With perturbation theory (r2SCAN), we obtain for ordered NaInBiSb2.5As0.5 in Pmn21 an AMSET input high-frequency relative permittivity of 13.6.
Calculations on S3SbSc in P21/m with perturbation theory (r2SCAN) yield an AMSET input high-frequency relative permittivity of 8.1.
With perturbation theory (r2SCAN), we obtain for SiTe4Zn2 in I-42m an AMSET input high-frequency relative permittivity of 8.1.
Calculations on cinnabar (HgS) in P3121 (temperature: 900, bands: hse06, carriers: electrons, doping: 19) with perturbation theory (r2SCAN) yield an AMSET input high-frequency relative permittivity of 7.6.
With perturbation theory (r2SCAN), we obtain for MgZrN2 in I41/amd an AMSET input high-frequency relative permittivity of 8.0.
Calculations on ZnGa2GeN4 in Pmn21 (temperature: 600, bands: hse06, carriers: holes, doping: 19) with perturbation theory (r2SCAN) yield an AMSET input high-frequency relative permittivity of 5.5.
With perturbation theory (r2SCAN), we obtain for the thallium lanthanum selenide TlLaSe2 in R-3m an AMSET input high-frequency relative permittivity of 7.0.
With perturbation theory (r2SCAN+U), we obtain for the silver copper oxide AgCu3O2 in R-3m (temperature: 600, bands: hse06, carriers: electrons, doping: 19) an AMSET input high-frequency relative permittivity of 6.9.